First-principles data

compound  space group  case  theory  surface formation energy [J m⁻²]
ZrPt7Ge2  I4/mmm  (100) surface, 8.0 Å film  GGA-PBEsol  1.96